DFT results

Calculations on CaIr2Si2 (I4/mmm) with r²SCAN, harmonic, at constant volume yield a harmonic heat capacity at 298 K by r2SCAN of 110.0 J/(mol K). With r²SCAN, we obtain for TaNbVMo (F-43m) an energy above hull of 69 meV/atom, a cohesive energy of 6.25 eV/atom, a states at Fermi level of 0.90 per eV per atom, an unenhanced Sommerfeld coefficient of 8.48 mJ/(mol K²), a density of 10.6 g/cm³ and a formation energy with spin-orbit coupling of -0.082 eV/atom. With PBEsol+DMFT, we obtain for CaFe2Si2 (I4/mmm) an electronic heat capacity coefficient γ of 45.310 mJ/(mol K²). With r²SCAN, we obtain for Gd3ScO6 (R-3) a volume at 300 K of 14.81 Å³/atom, a density at 300 K of 6.87 g/cm³, a static bulk modulus of 150 GPa, a bulk modulus at 0 K of 146 GPa, a bulk modulus at 300 K of 145 GPa and a heat capacity at constant pressure at 300 K of 206 J/(mol K).